r²SCAN run on Zr2InC MAX phase(0001) (remark: on the Zr side of (0001), next to Zr) finished: r2SCAN dissociative adsorption energy of H2 (adjacent fragments) = -2.58 eV
r²SCAN run on YRhGe(101) in #62 (remark: on (101), next to Rh and Y) finished: r2SCAN dissociative adsorption energy of H2 (adjacent fragments) = -1.19 eV